DFT results

hexagonal Zr6AgAs2 (P-62m, hexagonal)
functional: DFT-r2SCAN
C11: 211 GPa
C12: 90.4 GPa
C13: 87.4 GPa
C33: 176 GPa
C44: 74.0 GPa

tetragonal IrNiCu (I4mm, tetragonal)
functional: DFT-r2SCAN
mass density: 14.27 g/cm^3
average nearest-neighbor distance: 2.521 Å
a-axis lattice constant: 2.628 Å
lattice parameter c: 10.60 Å
Ir-site bond length averaged over the 12 nearest neighbours: 2.602 Å